First-principles data

Within DFT-r2SCAN, WHfSi (space group Pnma) is found to have a density of 13.15 g cm⁻³, an energy above the convex hull of competing phases of -34 meV/atom, a cohesive energy of 6.99 eV/atom and a Fermi-level density of states of 0.36 per eV per atom.

ordered ZnGa2Se2.4S1.6 (space group I-42m) was studied in r2SCAN+rVV10, where its density equals 4.74 g cm⁻³, its energy above the convex hull of competing phases equals 16 meV/atom and its cohesive energy equals 3.53 eV/atom.

Ti3Ge2 (space group P4/mbm) was studied in DFT-r2SCAN, where its density equals 6.00 g cm⁻³, its energy above the convex hull of competing phases equals 45 meV/atom, its cohesive energy equals 5.06 eV/atom and its Fermi-level density of states equals 0.66 per eV per atom.

SnHgLi2Te4 (space group I-4) was studied in DFT-r2SCAN, where its density equals 5.24 g cm⁻³, its energy above the convex hull of competing phases equals -12 meV/atom and its cohesive energy equals 2.58 eV/atom.

Co6Cu3Se8 (space group P-4m2) was studied in DFT-r2SCAN, where its density equals 5.83 g cm⁻³, its cohesive energy equals 3.76 eV/atom and its Fermi-level density of states equals 0.388 per eV per atom.

Experimentally, SbPO4 (P21/m) has a density of 4.45 g/cm³ (X-ray density). antimony(III) phosphate (space group Cmcm) was studied in DFT-r2SCAN, where its density equals 4.323 g cm⁻³, its mean distance to the closest neighbouring atom equals 1.641 angstrom, its lattice constant a equals 6.841 angstrom, its lattice parameter b equals 6.598 angstrom, its cell length c equals 7.377 angstrom and its mean distance between the antimony site and the 8 closest atoms equals 2.474 angstrom.

Within r2SCAN+U, Ni2K3O4 (space group Cmcm) is found to have a density of 3.45 g cm⁻³ and an energy above the convex hull of competing phases of -11 meV/atom.

Within r2SCAN+rVV10, a-In–As–S (7 at.% In, 23 at.% As and 70 at.% S) (remark: a learned potential made the glass) is found to have a density of 2.99 g cm⁻³.

Within DFT-r2SCAN, NiCoV6 (space group Pm-3) is found to have a density of 7.11 g cm⁻³, an energy above the convex hull of competing phases of 3 meV/atom, a cohesive energy of 4.84 eV/atom and a Fermi-level density of states of 0.98 per eV per atom.

amorphous Ge40Te37Se23 was studied in r2SCAN+rVV10 (remark: a learned potential made the glass), where its density equals 5.08 g cm⁻³.

IrRh3Sr8O16 (space group I-4) was studied in DFT-r2SCAN, where its density equals 6.28 g cm⁻³.

Nb2ScB6 (space group P6/mmm) was studied in DFT-r2SCAN, where its density equals 5.83 g cm⁻³, its energy above the convex hull of competing phases equals 1 meV/atom, its cohesive energy equals 6.90 eV/atom and its Fermi-level density of states equals 0.22 per eV per atom.